Compound; Space group; Case; Method; Remark; Result
Sr2YTaO6; P21/c; Ti on Ta's site; r2SCAN with HSE06 band edges; further charges may be stable; emission width at 300 K (electron capture at charge 0) 0.70 eV
AlSb3Sr3; Cmce; Co replacing Al; r2SCAN+rVV10 with HSE06 band edges; -; emission width at 300 K (electron capture at charge 0) 0.23 eV
AsCdPSi; I212121; O replacing P; r2SCAN with HSE06 band edges; further charges may be stable; emission width at 300 K (hole capture at charge -1) 0.46 eV
Ti(SeO3)2; P21/c; V on Ti's site; r2SCAN with HSE06 band edges; -; emission width at 300 K (electron capture at charge +1) 0.62 eV
diopside (calcium magnesium disilicate); C2/c; O vacancy, site 8f at 0.14 0.25 0.68; r2SCAN with HSE06 band edges; further charges may be stable; emission width at 300 K (electron capture at charge +1) 0.84 eV
Mg2Mo3O8; P63mc; H interstitial; r2SCAN with HSE06 band edges; -; emission width at 300 K (hole capture at charge 0) 0.48 eV
wurtzite boron nitride; -; P replacing N; r2SCAN with HSE06 band edges; -; emission width at 300 K (electron capture at charge +1) 0.52 eV
GaInS3; Cmc21; Ga vacancy; r2SCAN+rVV10 with HSE06 band edges; further charges may be stable; emission width at 300 K (electron capture at charge 0) 0.37 eV
orthorhombic magnesium germanium nitride; -; N vacancy, site 4a at 0.1 0.14 0.41; r2SCAN with HSE06 band edges; -; emission width at 300 K (hole capture at charge 0) 0.51 eV
CuInS4Si; I-4; Tm replacing In; r2SCAN with HSE06 band edges; -; emission width at 300 K (hole capture at charge -2) 0.40 eV
GaAl7O12; R-3; Al vacancy, site 18f at 0.0 0.5 0.15; HSE06; -; emission width at 300 K (electron capture at charge -2) 0.85 eV
hexagonal GaInO3; -; Mg replacing Ga; HSE06; -; emission width at 300 K (electron capture at charge 0) 0.67 eV